triclinic yttrium titanium oxide (Y4Ti3O12) (space group P-1), electrons; HSE06+SOC (remark: The electrons are so heavy that they may hop rather than move in bands, which the calculation assumes); thermopower S with 1e+18 carriers/cm³ at 600 K -754 uV/K; thermopower S with 1e+19 carriers/cm³ at 600 K -556 uV/K; thermopower S with 1e+20 carriers/cm³ at 600 K -357 uV/K; thermopower S with 1e+21 carriers/cm³ at 600 K -155 uV/K
La3MgZn2 (space group P4/mmm); r²SCAN; ρλ figure of merit along the worst transport axis 20.2 ×10⁻¹⁶ Ω m²
rhombohedral ordered Cs0.625Rb0.375F (space group R-3m); r²SCAN; volume per atom 25.4 Å³ per atom
orthorhombic praseodymium ytterbium sulfide (PrYbS3) (space group Cmcm), at 300 K; r²SCAN (remark: metallic, and in good metals electrons carry most of the heat; the lattice part leaves out scattering by electrons, so may be too high); κ_L 2.9 W m⁻¹ K⁻¹; lattice thermal conductivity κ_l in the absence of isotopic disorder 2.9 W m⁻¹ K⁻¹; κ_L at 100 nm grain size 2.0 W m⁻¹ K⁻¹; lattice component of thermal diffusivity 1.8 mm²/s; volumetric heat capacity at constant volume 1.64 MJ/(m³ K); anharmonic phonon linewidth as a percentage of phonon frequency (weighted by heat capacity) 1.7
downeyite (SeO2), missing oxygen atom, site 8h at 0.06 0.83 0; r2SCAN+rVV10 with HSE06 band edges (remark: further charges may be stable; The perfect crystal gains by a distortion that a defect or a carrier set off in another calculation, so it is probably unstable at 0 K, and these numbers are for the undistorted form); N_unpaired (q = +2) 0.00; N_unpaired (q = +1) 1; N_unpaired (q = 0) 0.00
C10H12N6O2 (space group P21/c); r2SCAN+rVV10; theoretical E_g 3.59 eV
tetragonal Ni-Pd-Cu compound Ni4Pd3Cu (space group P4mm); r²SCAN; shear modulus G 68 GPa; modulus of elasticity in tension 182 GPa
CaAs (space group P-62m), Si on As's site, site 2e at 0 0 0.29; r2SCAN+rVV10 with HSE06 band edges (remark: further charges may be stable); N_unpaired (q = +1) 2; N_unpaired (q = 0) 1